1. Nb2FeRh9 [P4/mmm, No. 123]: DFT-r2SCAN conventional cell volume (Z = 1) 169.8 Å³
2. Zn6P3BrCl2 [P31m, No. 157]: r²SCAN+D3(BJ) cell volume 269.0 Å³, number of formula units Z 1
3. WAs4 [C2/c, No. 15]: DFT-r2SCAN unit cell volume 396.4 Å³, number of atoms in the cell 20
4. Fe2Pt3Ni4 [C2/m, No. 12]: DFT-r2SCAN unit cell volume (Z = 2) 227.5 Å³
5. ScAu5 [F-43m]: SCAN cell volume 436.7 Å³, number of atoms in the cell 24
6. PNH2F2 [P21/m, No. 11]: r²SCAN+D4 unit-cell volume (12 atoms) 148.3 Å³
7. filled skutterudite PrFe4P12: BEEF-vdW unit cell volume (Z = 2) 479.7 Å³, volume per atom 14.11 Å³
8. TiWO5 [P-1, No. 2]: DFT-r2SCAN volume of the unit cell (14 atoms) 175.8 Å³, volume per atom 12.56 Å³
9. Al5RuO9 [P321, No. 150]: DFT-r2SCAN conventional cell volume (30 atoms) 265.2 Å³
10. Cu4CoPtNi2 [P4mm, No. 99]: EAM (force field) (remark: doubtful: it relaxed to a cell whose proportions differ from the given one's by over 8%) volume of the unit cell 94.74 Å³, number of formula units Z 1
11. alpha-Al2O3 [R-3c, No. 167]: DFT-PBEsol cell volume V (hexagonal axes) 256.9 Å³, number of atoms in the cell 30
12. ScCrS3 [R-3, No. 148]: DFT-r2SCAN volume of the conventional unit cell (hexagonal axes, 30 atoms) 572.1 Å³